First-principles data

According to derived from AMSET without the carriers' screening of phonons (r²SCAN's bands fitted to HSE06's, with spin-orbit coupling), and from the phonons' Boltzmann equation (r²SCAN), alpha-Mg2V2O7 (P21/c) has a peak figure of merit with electrons at 900 K for the lattice scaled from 300 K of 0.0064.